First-principles data

According to r²SCAN, Th2Re2Si2C (space group C2/m) has a states at the Fermi level of 0.27 per eV per atom.
According to r²SCAN, Pd$_5$ZnIn$_2$ (space group No. 55) has an interband ε2 (3 eV) of 9.0 and an interband ε2 (5 eV) of 5.7.
According to HSE, substitutional phosphorus complexed with substitutional oxygen in diamond (carbon) has a net spin moment (charge +2) of 1 μB, a net spin moment (charge +1) of 0 μB, a net spin moment (charge 0) of 1 μB and a net spin moment (charge -1) of 0 μB.
At the r²SCAN level, MgAu$_6$Sn (space group No. 123) shows a unscreened plasma energy of free electrons of 6.75 eV, a least unscreened plasma energy over polarisations of 6.41 eV, a plasmonic quality −ε1/ε2 at 633 nm of 1.2, a sunlight absorbed by an opaque piece of 24 %, a daylight through a 10 nm film of 32 % and a width of hyperbolic range of 0.00 eV.
According to r2SCAN+rVV10, Sc$_3$Hf$_4$Ge$_6$Te (space group No. 59) has a mean surface energy of the equilibrium shape of 0.57 J/m², a share of the equilibrium shape on its main form of face of 68 %, a flatness of the equilibrium shape of 4.32, an elongation of the equilibrium shape of 1.03, a sphericity of the equilibrium shape of 0.64 and a formation energy of a 5 nm particle of -0.723 eV per atom.
At the r²SCAN level, Ca$_2$InSn$_3$ (space group No. 65) shows a unscreened plasma energy of free electrons of 5.83 eV, a least unscreened plasma energy over polarisations of 4.75 eV, a lowest plasmon of 12.54 eV, a plasmonic quality −ε1/ε2 at 633 nm of 0.92, a sunlight absorbed by an opaque piece of 26 % and a daylight through a 10 nm film of 24 %.
At the TASK level, Ca2ZnNAs (space group P21/m) shows a calculated band gap of 1.62 eV.
At the PET-MAD-S 1.6 (machine-learned potential) level, Ag$_5$Sn (space group No. 38) shows a lowest optical phonon at the zone centre (negative if imaginary) of 46.42 cm⁻¹.
According to r2SCAN+rVV10, CePu$_2$I$_6$ (space group No. 12) has a net magnetic moment of 1.56 μB/atom.
At the r²SCAN level, Cs4IrO4 (space group C2/m) shows a mean electron effective mass of 5.00 m_e.
According to r2SCAN+rVV10, Eu4OCl6 (space group P63mc) has a rms displacement at 298 K (Eu, c) of 0.119 Å, a rms displacement at 298 K (Eu, perpendicular to c) of 0.114 Å, a rms displacement at 298 K (O, c) of 0.111 Å, a rms displacement at 298 K (O, perpendicular to c) of 0.102 Å, a rms displacement at 298 K (Cl, c) of 0.134 Å and a rms displacement at 298 K (Cl, perpendicular to c) of 0.126 Å.
According to r2SCAN+U, Na$_2$NiAlO$_4$ (space group No. 10) has a volume of 9.6 Å³/atom.